compound & space group & theory & result \\
\hline
Zr₂Cu & No. 12 & r²SCAN & energy above hull (E_hull) 45 meV atom⁻¹; atomization energy per atom 5.17 eV/atom; DOS(EF) 0.93 per eV per atom; Sommerfeld constant without mass enhancement 6.54 mJ/(mol K²); crystal density 6.99 g/cm3 \\
Pr₄O₄Se₃ & No. 38 & r²SCAN & constant-volume heat capacity at 50 K 70 J/(mol K); constant-volume heat capacity at 100 K 143 J/(mol K); constant-volume heat capacity at 200 K 214 J/(mol K); constant-volume heat capacity at 298 K 242 J/(mol K); constant-volume heat capacity at 600 K 265 J/(mol K); constant-volume heat capacity at 1000 K 271 J/(mol K) \\
SrYCuTe₂Se & No. 63 & r²SCAN+rVV10 & constant-volume heat capacity at 50 K 69.6 J/(mol K); constant-volume heat capacity at 100 K 118.2 J/(mol K); constant-volume heat capacity at 200 K 140.4 J/(mol K); constant-volume heat capacity at 298 K 145.2 J/(mol K); constant-volume heat capacity at 600 K 148.8 J/(mol K); constant-volume heat capacity at 1000 K 149.4 J/(mol K) \\
Zr₈C₄O & No. 115 & r²SCAN & energy above hull (E_hull) 73 meV atom⁻¹; atomization energy per atom 7.13 eV/atom; DOS(EF) 0.42 per eV per atom; Sommerfeld constant without mass enhancement 13.0 mJ/(mol K²); crystal density 6.40 g/cm3 \\